Calculated properties

Ag2AsSe5 (space group P1)
functional: r²SCAN+rVV10
C11: 43.1 GPa
C12: 20.1 GPa
C13: 20.5 GPa
C22: 29.9 GPa
C23: 19.9 GPa
C33: 35.4 GPa

weberite-type Na2Te2O7
functional: r2SCAN
C44: 89.9 GPa
C55: 70.4 GPa
C66: 96.4 GPa

La3Ru2Sn7 (space group Cmmm)
functional: r2SCAN
C11: 130 GPa
C12: 61.1 GPa
C13: 48.8 GPa
C22: 142 GPa
C23: 52.6 GPa
C33: 123 GPa

Ba2CaGa2P4 (space group C2/m)
functional: r²SCAN+rVV10
C46: 2.8 GPa

Ru2Nb5Ta (space group I4/mmm)
functional: r2SCAN
C11: 390 GPa
C12: 132 GPa
C13: 137 GPa
C33: 385 GPa
C44: 65.9 GPa
C66: 60.8 GPa

HfAuZn4 (space group P6/mmm)
functional: r2SCAN
C11: 209 GPa
C12: 76.0 GPa
C13: 77.2 GPa
C33: 198 GPa
C44: 24.9 GPa

Bi4SeS5 (space group C2/m)
functional: r²SCAN+rVV10
C46: -7.9 GPa

IrTaSi (space group Pnma)
functional: r2SCAN
C44: 149 GPa
C55: 152 GPa
C66: 159 GPa

LaMg2Ag2 (space group I4/mmm)
functional: r2SCAN
C11: 60.7 GPa
C12: 53.2 GPa
C13: 49.4 GPa
C33: 83.2 GPa
C44: 23.2 GPa
C66: 18.9 GPa

Sn2Ir2Ca (space group P4/nmm)
functional: r2SCAN
C11: 147 GPa
C12: 97.3 GPa
C13: 109 GPa
C33: 182 GPa
C44: 23.8 GPa
C66: 45.5 GPa

Zn3Cu8Ni (space group Pm)
functional: r2SCAN
C11: 182 GPa
C12: 133 GPa
C13: 139 GPa
C22: 242 GPa
C23: 76.6 GPa
C33: 242 GPa

V7S8 (space group P-1)
functional: r2SCAN
C45: -2.4 GPa
C46: -1.2 GPa
C56: -5.5 GPa

Ga4Rh4La3 (space group I-43m)
functional: r2SCAN
C11: 156 GPa
C12: 91.4 GPa
C44: 35.4 GPa

Rh4NiLa2P3 (space group P-4m2)
functional: r2SCAN
C11: 224 GPa
C12: 112 GPa
C13: 133 GPa
C33: 250 GPa
C44: 72.6 GPa
C66: 47.5 GPa

NiBaSi (space group Cmce)
functional: r2SCAN
C44: 47.2 GPa
C55: 13.2 GPa
C66: 12.8 GPa

NbCrFe (space group Imma)
functional: r2SCAN
C11: 295 GPa
C12: 131 GPa
C13: 148 GPa
C22: 304 GPa
C23: 129 GPa
C33: 288 GPa

NbO2I (space group Pnma)
functional: r²SCAN+rVV10
C11: 41.7 GPa
C12: 19.8 GPa
C13: 9.0 GPa
C22: 192 GPa
C23: 30.9 GPa
C33: 157 GPa

Na2Eu2Ti3O10 (space group I4/mmm)
functional: r2SCAN
C11: 280 GPa
C12: 62.1 GPa
C13: 81.3 GPa
C33: 179 GPa
C44: 47.5 GPa
C66: 84.5 GPa

Cs3Mo6O2(PO4)2(P2O7)4 (space group P-1)
functional: r²SCAN+U
C11: 213 GPa
C12: 19.2 GPa
C13: 16.3 GPa
C22: 70.5 GPa
C23: 16.7 GPa
C33: 92.8 GPa

Al2Pt2Ca (space group I4/mmm)
functional: r2SCAN
C11: 136 GPa
C12: 87.9 GPa
C13: 96.9 GPa
C33: 176 GPa
C44: 37.5 GPa
C66: 39.6 GPa

LaIrP (space group I41md)
functional: r2SCAN
C11: 183 GPa
C12: 103 GPa
C13: 113 GPa
C33: 231 GPa
C44: 43.3 GPa
C66: 53.5 GPa

Al4Cu3PdY2 (space group P-4m2)
functional: r2SCAN
C11: 154 GPa
C12: 65.7 GPa
C13: 88.8 GPa
C33: 142 GPa
C44: 52.3 GPa
C66: 48.8 GPa

SiAs4Se8 (space group F-43m)
functional: r²SCAN+rVV10
C11: 47.7 GPa
C12: 37.6 GPa
C44: 10.8 GPa

Ga6Sc2La (space group P6/mmm)
functional: r2SCAN
C11: 185 GPa
C12: 62.6 GPa
C13: 33.6 GPa
C33: 112 GPa
C44: 41.9 GPa

CuNbZr2 (space group P4/mmm)
functional: r2SCAN
C11: 144 GPa
C12: 139 GPa
C13: 95.0 GPa
C33: 133 GPa
C44: 53.0 GPa
C66: 46.0 GPa

Ga2ZnAg4 (space group Immm)
functional: r2SCAN
remark: elastically unstable
C44: 30.6 GPa
C55: -16.1 GPa
C66: 24.3 GPa

MnCaF6 (space group R-3)
functional: r²SCAN+U
C11: 34.1 GPa
C12: -8.5 GPa
C13: 15.1 GPa
C33: 53.9 GPa
C44: 34.6 GPa
C14: -16.6 GPa

Mg4Ir2B3 (space group C2/m)
functional: r2SCAN
C11: 184 GPa
C12: 54.2 GPa
C13: 106 GPa
C22: 273 GPa
C23: 96.8 GPa
C33: 281 GPa

ScB2C2 (space group Pbam)
functional: r2SCAN
C44: 94.7 GPa
C55: 85.3 GPa
C66: 271 GPa

CeTm3S6 (space group P21/m)
functional: r2SCAN
C11: 132 GPa
C12: 39.0 GPa
C13: 57.0 GPa
C22: 137 GPa
C23: 54.2 GPa
C33: 143 GPa

WNa2O2F4 (space group Pbcn)
functional: r2SCAN
C44: 19.4 GPa
C55: 22.1 GPa
C66: 20.8 GPa

P2Te2O9 (space group Cc)
functional: r2SCAN
C44: 44.3 GPa
C55: 44.7 GPa
C66: 46.6 GPa
C15: -17.9 GPa
C25: -1.3 GPa
C35: -5.5 GPa